According to r2SCAN meta-GGA, FrNa2P (francium sodium phosphide) (Pmmn, No. 59) has a unit cell volume of 261.4 Å³, a number of atoms in the cell of 8 and a volume per atom of 32.68 Å³.
According to CHGNet 0.3.0 (machine-learned potential), NbAs (niobium monoarsenide) (I4_1md, No. 109) has a unit-cell volume of 142.9 Å³ and a number of formula units Z of 4.
At the r2SCAN+U+rVV10 level, SrCo2Br6 (strontium cobalt bromide) (C2/c, No. 15) shows a volume of the unit cell (Z = 4) of 1096 Å³.
According to rMS-RPBEl, YIr2P2 (yttrium iridium phosphide) (P4/nmm, No. 129) has a unit-cell volume of 159.7 Å³, a number of formula units Z of 2 and a volume per atom of 15.97 Å³.
According to HSE06 hybrid DFT, In2O6BrCl (R3m, No. 160) has a unit cell volume (hexagonal axes) of 586.2 Å³ and a number of atoms in the cell of 30.
According to DFT (PBEsol), the Ti-W-Ag-Cu compound TiWAgCu2 (I4mm, No. 107) has a cell volume of 141.2 Å³ and a number of atoms in the cell of 10.
At the DFT (PBE) level, PrCo2C2 (praseodymium cobalt carbide) (Fddd, No. 70) shows a cell volume (Z = 8) of 475.6 Å³.
At the r2SCAN+U+rVV10 level, ZnMn3O7·3H2O (R-3, No. 148) shows a unit cell volume (hexagonal axes, 120 atoms) of 1001 Å³ and a volume per atom of 8.340 Å³.